Simulation summary

| crystal | symmetry | functional | result |
|---|---|---|---|
| GaMoO3 | C2/c | r2SCAN+U | entropy of lattice vibrations at 50 K 5.5 J/(mol K); entropy of lattice vibrations at 100 K 22.0 J/(mol K); entropy of lattice vibrations at 200 K 60.5 J/(mol K); entropy of lattice vibrations at 298 K 94.0 J/(mol K); entropy of lattice vibrations at 600 K 167.5 J/(mol K); entropy of lattice vibrations at 1000 K 228.0 J/(mol K) |
| trigonal CoPtRuO₆ | No. 163 | r2SCAN+U | molar heat capacity at constant volume at 50 K 21.6 J/(mol K); molar heat capacity at constant volume at 100 K 63.0 J/(mol K); molar heat capacity at constant volume at 200 K 129.6 J/(mol K); molar heat capacity at constant volume at 298 K 168.3 J/(mol K); molar heat capacity at constant volume at 600 K 207.0 J/(mol K); molar heat capacity at constant volume at 1000 K 217.8 J/(mol K) |
| Sc4ZrZn | P4/mmm | r²SCAN | energy above hull (E_hull) 59 meV/atom; E_coh per atom 3.97 eV per atom; Fermi-level density of states 1.07 per eV per atom; unrenormalized Sommerfeld coefficient γ0 15.18 mJ/(mol K²); theoretical density 4.11 g cm⁻³ |
| Ba3TeO6 | R-3 | r²SCAN | entropy of lattice vibrations at 50 K 30 J/(mol K); entropy of lattice vibrations at 100 K 87 J/(mol K); entropy of lattice vibrations at 200 K 185 J/(mol K); entropy of lattice vibrations at 298 K 261 J/(mol K); entropy of lattice vibrations at 600 K 418 J/(mol K); entropy of lattice vibrations at 1000 K 541 J/(mol K) |
| hexagonal CuRhO₂ | No. 194 | r2SCAN+U, quasi-harmonic to first order, at constant pressure, with the electrons' part, if any | r2SCAN+U isobaric heat capacity at 300 K 75.2 J/(mol K) |
| MoNi12Ga3 | P4/mmm | r²SCAN | energy above hull (E_hull) 0.0 meV/atom; E_coh per atom 4.60 eV per atom; Fermi-level density of states 0.44 per eV per atom; unrenormalized Sommerfeld coefficient γ0 16.5 mJ/(mol K²); theoretical density 9.37 g cm⁻³ |
| hexagonal Ti₂Se | No. 194 | PBEsol+DMFT | Sommerfeld coefficient 5.190 mJ/(mol K²) |
| AgIn3As2Te2 | P-4m2 | GGA-PBEsol | softest optical mode frequency at q = 0 (negative if unstable) 28.35 cm-1; average linear CTE at 300 K 5.183 10⁻⁶/K; Grüneisen parameter at 300 K 0.589; constant-pressure heat capacity (Cp) at 300 K 193.12 J/(mol K); standard entropy at 298.15 K 345.68 J/(mol K) |